Crystal, Space group, Method, Mean Bader basin volume (Sc) [Å³], Mean Bader basin volume (Hf) [Å³], Mean Bader basin volume (Ru) [Å³], Mean Bader basin volume (Rh) [Å³]
ScHfRuRh, F-43m, r2SCAN, 9.8, 13.3, 22.0, 21.7